First-principles data

Au$_{4}$Mo (R-3m)
functional: PBEsol
electronic DOS in a window of about ±0.2 eV centered on the Fermi energy: 0.566 states/eV per atom

(001) NiCo$_{5}$Mn$_{6}$ surface (Immm), slab thickness = 6.0 Å
functional: r2SCAN
electronic DOS in a window of about ±0.2 eV centered on the Fermi energy: 0.521 states/eV per atom
max. atomic spin moment m$_{s}$: 3.765 μB

A15 Nb3Al (Pm-3n)
functional: r2SCAN
electronic DOS in a window of about ±0.2 eV centered on the Fermi energy: 1.501 states/eV per atom

Ta4WMo5 (P4/mmm), (110) surface, 6.8 Å film
functional: HSE06
remark: doubtful
electronic DOS in a window of about ±0.2 eV centered on the Fermi energy: 0.834 states/eV per atom

ZnAuAg$_{3}$ (C2/c)
functional: PBEsol
electronic DOS in a window of about ±0.2 eV centered on the Fermi energy: 0.290 states/eV per atom

CuSc$_{2}$GeO$_{5}$ (P3m1)
functional: BEEF-vdW
electronic DOS in a window of about ±0.2 eV centered on the Fermi energy: 0.403 states/eV per atom
spin polarization ratio near the Fermi energy: -8.53 %
max. atomic spin moment m$_{s}$: 0.313 μB

HfSb$_{2}$ (hafnium diantimonide) (I4/mmm)
functional: HSE06
electronic DOS in a window of about ±0.2 eV centered on the Fermi energy: 0.351 states/eV per atom
average Fermi velocity: 9.512 10⁵ m/s

AuPd$_{2}$Ba (R-3m)
functional: rev-vdW-DF2
electronic DOS in a window of about ±0.2 eV centered on the Fermi energy: 0.389 states/eV per atom
average Fermi velocity: 7.418 10⁵ m/s

AlCo$_{4}$Ti$_{5}$ (P4/mmm), (110) plane strained biaxially by -3%
functional: r2SCAN
remark: doubtful
electronic DOS in a window of about ±0.2 eV centered on the Fermi energy: 0.652 states/eV per atom

IrAl2 (Fm-3m)
functional: optB88-vdW
electronic DOS in a window of about ±0.2 eV centered on the Fermi energy: 0.425 states/eV per atom
average Fermi velocity: 8.400 10⁵ m/s

MoCu$_{2}$Cl$_{6}$ (R3), sheet, 1-layer slab
functional: rVV10
electronic DOS in a window of about ±0.2 eV centered on the Fermi energy: 0.581 states/eV per atom
spin polarization ratio near the Fermi energy: 99.98 %
max. atomic spin moment m$_{s}$: 1.663 μB

Pt$_{4}$Ru (I4/m)
functional: TM
electronic DOS in a window of about ±0.2 eV centered on the Fermi energy: 1.349 states/eV per atom

CuPd$_{2}$Zn (Fm-3m), (110) plane strained biaxially by +0.8%
functional: HSE03
electronic DOS in a window of about ±0.2 eV centered on the Fermi energy: 0.129 states/eV per atom
strain energy: 1.380 meV/atom
⟨σ$_{∥}$⟩ (tension positive): 1.975 GPa

CoMo$_{4}$Si (I422)
functional: WC
electronic DOS in a window of about ±0.2 eV centered on the Fermi energy: 1.012 states/eV per atom

Mo$_{3}$V, (010) film, ~9 Å thick ({110} of the parent cubic lattice), outermost V replaced by Ti
functional: PBEsol
remark: doubtful
electronic DOS in a window of about ±0.2 eV centered on the Fermi energy: 0.910 states/eV per atom

CuIr$_{3}$ (R-3m)
functional: PBEsol
electronic DOS in a window of about ±0.2 eV centered on the Fermi energy: 0.795 states/eV per atom
average Fermi velocity: 5.568 10⁵ m/s